Simulation summary

GaLa2Ni4P3 (space group P-4m2)
functional: r²SCAN
size of the Ga NMR quadrupolar coupling C_Q: 41.0 MHz
frequency of the uppermost Ga NQR line: 20.5 MHz

Ba3SrGe2O8 (space group P-3m1)
functional: r²SCAN
size of the Ge NMR quadrupolar coupling C_Q: 23.2 MHz
frequency of the uppermost Ge NQR line: 3.87 MHz

Mg2Rh3V (space group P4/mmm)
functional: r²SCAN
size of the V NMR quadrupolar coupling C_Q: 2.35 MHz
frequency of the uppermost V NQR line: 0.504 MHz

C20H18OS (space group P21)
functional: r²SCAN+rVV10
size of the S NMR quadrupolar coupling C_Q: 26.2 MHz
frequency of the uppermost S NQR line: 13.4 MHz

Fe6GaGe (space group P-6m2)
functional: r²SCAN
size of the Ge NMR quadrupolar coupling C_Q: 2.18 MHz
frequency of the uppermost Ge NQR line: 0.364 MHz

Al3CoSc3Si2 (space group P-62m)
functional: r²SCAN
size of the Co NMR quadrupolar coupling C_Q: 22.4 MHz
frequency of the uppermost Co NQR line: 4.80 MHz
main component V_zz of the EFG tensor at Al: -2.10 ×10²¹ V/m²
EFG asymmetry parameter η at the Al site: 0.38
size of the Al NMR quadrupolar coupling C_Q: 7.45 MHz
frequency of the uppermost Al NQR line: 2.18 MHz

BaSr2PbI8 (space group P2/m)
functional: r²SCAN+rVV10
size of the Sr NMR quadrupolar coupling C_Q: 7.71 MHz
frequency of the uppermost Sr NQR line: 1.21 MHz
main component V_zz of the EFG tensor at Pb: 5.49 ×10²¹ V/m²
EFG asymmetry parameter η at the Pb site: 0.11

MoNb2S6 (space group C2/m)
functional: r²SCAN+rVV10
size of the Nb NMR quadrupolar coupling C_Q: 49.0 MHz
frequency of the uppermost Nb NQR line: 8.13 MHz